- SnCd2K4Ge (Amm2, orthorhombic): DFT-r2SCAN energy above the hull (EAH) 2 meV per atom, cohesive energy (E_coh) 1.84 eV atom⁻¹, theoretical density 3.32 g cm⁻³, spin-orbit-corrected formation energy per atom -0.251 eV atom⁻¹